HgGeSe3 (space group P2221) by r2SCAN+rVV10 → total spin moment per formula unit 0.00 μB
Ti3IrO (space group Cmcm) by r²SCAN → net moment 0.00 μB/formula unit
Sc2ZrTiAg8 (space group I4/mmm) by PBEsol (remark: another spin order may be lower) → magnetic moment 0.88 μB/formula unit
RbMnICl6 (space group Cm) by r2SCAN+U+rVV10 → magnetic moment per formula unit 3.00 μB
CoCl2·H2O (space group Pna2_1) by r2SCAN+U+rVV10 → total spin moment 0.00 μB/formula unit
MgHgSn2F6 (space group C2/c) by r²SCAN → net moment per formula unit 0.00 μB
MgZn2-type UNi2 by r²SCAN → magnetic moment per formula unit 0.00 μB
KLi2F3 (space group P-62m) by r2SCAN+rVV10 → magnetic moment per formula unit 0.00 μB
SrAuIn3 (space group I4mm) by r²SCAN → total magnetic moment 0.00 μB per formula unit
Mn2RuSn (space group I-4m2) by r²SCAN → magnetic moment per formula unit 0.00 μB
EuCo2C2 (space group I4/mcm) by PBE+U (remark: another spin order may be lower) → magnetic moment 7.03 μB per formula unit
KCrSeTe (space group R3m) by r²SCAN (remark: another spin order may be lower) → M_tot per f.u. 3.0 μ_B
Li5Mn2Fe3O10 (space group P-1) by r2SCAN+U → total spin moment 0.00 μB/formula unit
NaCl-type YS by r2SCAN+rVV10 → total spin moment per formula unit 0.00 μB
MnPtAg (space group I4mm) by OFR2 (remark: another spin order may be lower) → total spin moment 4.16 μB/formula unit
Zn3Al (space group R-3m) by r²SCAN → magnetic moment 0.00 μB/formula unit
Re4Al7Ge (space group P4mm) by r²SCAN → total spin moment 2.30 μB/formula unit
CaCd3Sb4O14 (space group R-3m) by r2SCAN+rVV10 → magnetic moment 0.00 μB per formula unit
ScPdAuGa (space group F-43m) by revTPSS → magnetic moment 0.00 μB/formula unit
NiMn2S4 (space group Fd-3m) by LDA → total spin moment 4.57 μB/formula unit
Hf4Zr3SbO16 (space group P1) by r²SCAN → magnetic moment per formula unit 0.00 μB
Li4AgH3 (space group I4mm) by vdW-DF3-opt2 → M_tot per f.u. 0.00 μ_B
MnCdO2 (space group P4/mmm) by LDA (remark: not the ground state) → magnetic moment per formula unit 4.95 μB
MnGa2 (space group P6/mmm) by LDA → total spin moment per formula unit 0.00 μB
Mg7HgTa4O18 (space group P3) by r²SCAN → net magnetic moment 0.00 μB per formula unit
La2Rh2Br (space group P6_3/mmc) by r2SCAN+rVV10 → net magnetic moment 0.00 μB per formula unit
KEuPd5Cu5 (space group Cmm2) by revPBE+U (remark: another spin order may be lower) → M_tot per f.u. 6.97 μ_B
Ge2TeSe (space group P2_1/m) by r2SCAN+rVV10 → total magnetization 0.00 μB per formula unit
Cs3MnBr5 (space group I4/mcm) by r2SCAN+U+rVV10 → total spin moment per formula unit 5.00 μB
Cu7Co (space group Fm-3m) by HSE06 (remark: not the ground state) → total spin moment 2.08 μB per formula unit
NaCaMnBr5 (space group C2/c) by r2SCAN+U+rVV10 → net moment 0.00 μB/formula unit
Ce3CrN (space group Pm-3m) by PBEsol+SOC (remark: another spin order may be lower) → total magnetic moment 2.11 μB per formula unit